At the r2SCAN+rVV10 shifted to the HSE06 gap level, monoclinic C11H14N2O7S (P2_1, #4) shows a direct-transition absorption onset at α = 1 × 10⁴ cm⁻¹ of 4.91 eV, a theoretical absorption onset relative to the band gap of 0.02 eV, a direct-transition absorption onset at α = 10 × 10⁴ cm⁻¹ of 4.94 eV, an optical absorption coefficient for vertical transitions at a wavelength of 589 nm of 0.00 per μm and an ideal PCE at 0.5 μm absorber thickness (direct transitions only) of 0.0 %. According to r2SCAN, orthorhombic W2NbCN2 (Imm2, #44) (in the Ta2NbCN2 lattice) has a room-temperature resistivity of 31.9 μΩ cm. According to r2SCAN+rVV10, monoclinic Ti6C5 (C2/m, #12) has an interfacial adhesion work W_adh with Cu(111) at the r²SCAN+rVV10 level of 2.59 J m⁻², an interface energy with Cu(111) (r2SCAN+rVV10) of 1.53 J m⁻² and a ratio of work of adhesion to work of cohesion for the interface with Cu(111) (DFT, r2SCAN+rVV10) of 0.695. According to PBEsol, Ba3Al2WO9 (P-3m1) has a softest optical mode frequency at q = 0 (negative if unstable) of 106.5 cm^-1, a ⟨ε∞⟩ of 4.811, a lattice thermal conductivity (κxx + κyy + κzz)/3 at 300 K of 5.489 W/mK, a 300 K lattice thermal conductivity (LTC) transverse to the c axis of 5.274 W/mK, a c-axis lattice thermal conductivity at 300 K of 5.921 W/mK and a Tr(κL)/3 at 300 K with zero isotopic mass variance of 5.505 W/mK. According to r2SCAN, rorisite (CaClF) (P4/nmm) (at 300 K) has a κph of 3.6 W/mK, an isotopically pure lattice thermal conductivity of 3.7 W/mK, a lattice thermal conductivity κL for 100 nm grains of 3.2 W/mK, a lattice thermal diffusivity of 1.7 mm²/s, an isochoric heat capacity per unit volume of 2.20 MJ/(m³ K) and a heat-capacity-weighted anharmonic linewidth (% of frequency) of 2.7. At the r2SCAN+U+rVV10 level, Fr2CuMnCl6 (I4/mmm) shows a μ0M of 0.18 T. At the r2SCAN level, triclinic CuAuF4 (P-1, #2) shows a net magnetization of 0.00 μB/atom. At the r2SCAN level, Be3Zn3S5Se (P3m1) (-2% biaxial strain in the (0001) plane) shows a softest optical mode frequency at q = 0 (negative if unstable) of 47.40 cm^-1, a ⟨ε∞⟩ of 5.385, a long-wavelength refractive index n∞ averaged over polarisation directions of 2.321 and a birefringence Δn (ne − no) of 0.060. According to r2SCAN+SOC, orthorhombic RbHClF (Ima2, #46) has a magnitude of the valence-band spin splitting of 0.00 meV and an energy separation of the spin-split conduction bands of 0.00 meV. According to r2SCAN+rVV10 with HSE06 band edges, an oxygen monovacancy in trigonal SnB2O3F2 (P31m, #157) (remark: further charges may be stable) has a ZPL position for hole capture by a center of charge +1 of 2.92 eV, a Franck–Condon shift for hole capture at charge +1 of 1.73 eV, an average phonon energy for hole capture in charge state +1 of 70 meV, a classical barrier ΔEb for non-radiative hole capture in the +1 charge state of 0.21 eV, a vertical emission energy for radiative hole capture by the +1 state of 1.19 eV and a spectral width of the emission at T = 300 K (h⁺ capture, initial q = +1) of 0.88 eV. At the r2SCAN level, a (112)-oriented surface of tetragonal TmPtGa5 (P4/mmm, #123) shows a r²SCAN adsorption energy E_ads of molecularly adsorbed H2 of -0.26 eV. At the r2SCAN+U level, rhombohedral ZnCoCm2O6 (R-3, #148) shows a total magnetization of 0.00 μB per formula unit. At the r2SCAN level, hexagonal CuRhO2 (P6_3/mmc, #194) (temp. 300 K) shows a Λ_median of heat-carrying phonons of 130 nm, a v_median of heat-carrying phonons of 3.4 km/s and a median τph (heat carriers) of 39 ps. At the r2SCAN level, a random alloy of V2.25Mo0.75B2 (P4/mbm) shows a mean atomic volume of 10.2 A^3/atom. At the r2SCAN level, Mo5Rh6Pd (Immm) shows an absorption cross section per particle volume (C_abs/V) for a small sphere immersed in water, 400 to 700 nm of 7.1 μm²/μm³ and an absorption cross section per particle volume (C_abs/V) for a small sphere immersed in water, 700 to 1350 nm of 2.2 μm²/μm³. At the the RPA on a second structure type (on r2SCAN's orbitals) level, tetragonal NaZnAs (P4/nmm, #129) (type: half-Heusler) shows a relative total energy of the half-Heusler polymorph in the random-phase approximation of 150 meV/atom and an abs(E_RPA − E_RPA(half-Heusler)) of 150 meV/atom. At the optB88-vdW level, half-Heusler ZrIrAs (F-43m, #216) shows a mean atomic volume of 19.6 A^3/atom. According to r2SCAN+rVV10 with HSE06 band edges, P42/mnm GeO2(101) on P4bm Ba2TiSi2O8(100) has an Ev(GeO2) - Ev(Ba2TiSi2O8) of 1.06 eV and an Ec(GeO2) - Ec(Ba2TiSi2O8) of -1.06 eV. At the r2SCAN level, a (110)-oriented surface of monoclinic Zr2VN2 (C2/m, #12) (d_slab = 16.4 Å) shows a γ_surf of 2.74 J m⁻². According to r2SCAN+rVV10, orthorhombic Li4Ba3Bi4 (Immm, #71) has a bulk modulus of 32 GPa. At the PBEsol level, NaLi2InP2 (P-3m1) (remark: doubtful: the cell is unstable against strain in DFT) shows a second-order elastic constant C11 of 66.57 GPa, a second-order elastic constant C12 of 55.07 GPa, a second-order elastic constant C13 of 18.02 GPa, a second-order elastic constant C33 of 41.29 GPa and a second-order elastic constant C44 of 17.46 GPa. According to an estimate of Ce³⁺'s light (r2SCAN+U ΔSCF and a learned potential's force constants, scaled to measurement), Ca2Al2SiO7 (P21) has an estimated Ce³⁺ 5d→4f emission energy of 3.14 eV. According to HSE06, monoclinic CuNiF8 (C2/c, #15) has a theoretical lowest direct bandgap of 2.43 eV. At the r2SCAN+rVV10 level, amorphous SiSrOxNy (Si:Sr = 75:25, O:N = 33:67) (remark: a learned potential made the glass; this method failed its lab check; its conductivities tend to be low) shows a vibrational thermal conductivity at 600 K in the Allen–Feldman model of 0.997 W/mK.